crystal & space group & case & theory & remark & result & experiment \\
\hline
tetragonal OPThTi & P4/nmm & - & the learned potential PET-MAD, at its own relaxed structure and not DFT's & - & mean atomic volume of the MLFF-optimized structure 17.09 Å3/atom; formation energy ΔE_f with structures relaxed and evaluated by a machine-learned interatomic potential -2.357 eV per atom; formation energy with respect to competing phases, with relaxations and energies from the same ML interatomic potential 78 meV atom⁻¹ & - \\
rhombohedral Cl₂Rb₃ & R-3m & - & optB86b-vdW & - & density ρ 2.44 g/cm³; decomposition energy (negative if stable) 38 meV atom⁻¹; density of states at the Fermi energy 0.18 per eV per atom & - \\
B19 TiPt & Pmma & - & DFT-r2SCAN & - & density ρ 13.04 g/cm³; decomposition energy (negative if stable) 7 meV atom⁻¹; density of states at the Fermi energy 0.75 per eV per atom & - \\
monoclinic La₂NiMnO₆ (lanthanum nickel manganese oxide) & P2₁/c & - & DFT-PBE & - & density ρ 6.83 g/cm³; decomposition energy (negative if stable) -32 meV atom⁻¹; atomization energy per atom 6.04 eV per atom & - \\
hexagonal LaNiPt₄ & P-6m2 & - & PBEsol with the coupling to phonons & - & electronic heat capacity coefficient γ_el 13.60 mJ/(mol K²) & - \\
hexagonal AuGeY & P6₃mc & at the lattice parameters of LuAuGe & DFT-PBEsol & doubtful & DOS near E_F (about ±0.2 eV) 0.150 states/eV per atom & - \\
rhombohedral AlFeO₃ & R3c & - & r2SCAN+U, at 0 K, by one route & - & P_s 99.4 μC/cm2 & - \\
hexagonal C₂VW & P-6m2 & - & DFT-r2SCAN & - & formation energy -0.21 eV per atom & - \\
CoCuAl2 & Fm-3m & - & PET-OMat-S (machine-learned potential) & - & polycrystalline P-wave velocity 6.194 km s⁻¹; polycrystalline shear wave velocity 3.221 km s⁻¹; Debye temperature from elastic wave velocities 463.6 K & - \\
ε-ZrH2 & I4/mmm & - & DFT-PBEsol & without LO-TO splitting & highest optical phonon frequency at Γ 1306 cm^-1 & - \\
diamond-cubic germanium & - & - & GFN1-xTB (tight binding) & - & DOS near E_F (about ±0.2 eV) 0.023 states/eV per atom; energy relative to the lonsdaleite phase -7.55 meV atom⁻¹ & - \\
cubic HgLi₂Zn & F-43m & - & r2SCAN+rVV10 & - & V/N 15.7 Å3/atom & - \\
K2HgIBr3 & P21 & - & r2SCAN+rVV10 & - & compression modulus 13 GPa & - \\
GaAsO4 & C2221 & gap: G0W0 & the Bethe-Salpeter equation (on r2SCAN's bands, from G0W0's gap) & - & calculated E_opt (lowest bright exciton, QP gap from G0W0) 6.60 eV & - \\
spinel MgGa2O4 & Fd-3m & - & DFT-PBEsol & - & static dielectric constant 10.1 & static permittivity = 11.7 (spinel) \\
tetragonal LiMg₂ & I4/mmm & - & DFT-r2SCAN & - & total magnetic moment per atom 0.00 Bohr magnetons per atom & - \\
monoclinic O₄ReRu & Pc & - & DFT-r2SCAN & - & density ρ 9.12 g/cm³; decomposition energy (negative if stable) 40 meV atom⁻¹; atomization energy per atom 5.64 eV per atom; density of states at the Fermi energy 0.23 per eV per atom & - \\
orthorhombic CuGe₂La(110) surface & Cmcm & - & DFT-r2SCAN & - & electron work function 2.90 eV & - \\
cubic gallium mononitride(110) surface & - & film thickness 11.3 Å & GLLB-SC & - & calculated electronic band gap 2.92 eV & bulk GaN (zincblende, F-43m): band gap = 3.3 eV (0 K) \\
monoclinic Ag₂NiYb₂Zn₄ & Cm & - & PET-OMat, quasi-harmonic to first order (on a structure that the potential relaxed and DFT didn't) & - & average linear thermal expansion coefficient at 300 K (machine-learning potential) 18.7 ppm/K; Grüneisen parameter γ at 300 K (MLIP) 2.09 & - \\
monoclinic Ca₂O₆RuY & P2₁ & - & DFT-r2SCAN & - & total magnetic moment per atom 0.00 Bohr magnetons per atom & - \\
LaLu5RhAg3 & P4mm & - & DFT-r2SCAN & - & density ρ 10.11 g/cm³; decomposition energy (negative if stable) 50 meV atom⁻¹; atomization energy per atom 4.32 eV per atom; density of states at the Fermi energy 0.74 per eV per atom & - \\
HfO2: polar orthorhombic HfO2 with 4 C and 1 N added, and 3 O removed, in charge state +1, structure 403192 & - & - & PBEsol & - & E_rel (start = 0) -5.93 eV & - \\
Li7PS2 & P3m1 & - & DFT (LDA) & - & TDDFT reflectance at 58.4 nm 3.3 %; TDDFT reflectance at 30.4 nm 0.06 %; TDDFT absorption depth at 58.4 nm 41.3 nm; TDDFT absorption depth at 30.4 nm 737.4 nm; absorption length ratio L_abs(30.4 nm)/L_abs(58.4 nm) 17.8 & - \\
Ba5Ga & P-62m & - & DFT-r2SCAN & - & total magnetic moment per atom 0.00 Bohr magnetons per atom & - \\
trigonal C₃HfZr₂ & P-3m1 & at the lattice parameters of HfTa₂C₃ & AM05 & - & DOS near E_F (about ±0.2 eV) 0.137 states/eV per atom & - \\
monoclinic BrH₂Se₂Y & P2₁/m & - & rev-vdW-DF2 & - & formation energy -0.93 eV per atom & - \\
triclinic Br₂GaGeI₃ & P-1 & without spin polarization & r2SCAN+D4 & - & density ρ 4.32 g/cm³ & - \\
monoclinic As₂Ge₃Te₃ & Cm & - & r2SCAN+rVV10 & - & total magnetic moment per atom 0.00 Bohr magnetons per atom & - \\
lacunar spinel GaS₈Ti₄ & - & - & DFT-PBE & - & V/N 19.4 Å3/atom & - \\
tetragonal CdTe₂ & P-42₁m & - & r2SCAN+rVV10 & - & V/N 33.2 Å3/atom & - \\
tetragonal Eu₄OSb₂ & I4/mmm & - & DFT-r2SCAN & - & V/N 28.5 Å3/atom & - \\